crystal  symmetry  theory  cell volume V [Å³]  number of atoms in the cell
SrHgSi  No. 194  HSE12s  158.1  6
Zn4VN4  No. 215  PET-OMat-S (machine-learned potential)  107.8  9